Compound	Functional	W$_{sep}$ [J m⁻²]	Minimum interfacial distance [Å]	Contact potential difference Φ(film) − Φ(substrate) [eV]
Im-3m Li(111) on Fm-3m CoSi2(111)	r2SCAN+rVV10	2.45	2.41	-2.31